Computed values

We ran DFT-r2SCAN on Ti2PdPt (P4/mmm, no. 123) and found that its states at Fermi level with spin-orbit coupling is 0.73 per eV per atom.

We ran DFT-r2SCAN on LaMgSn (P4/nmm, no. 129) and found that its states at Fermi level with spin-orbit coupling is 0.31 per eV per atom.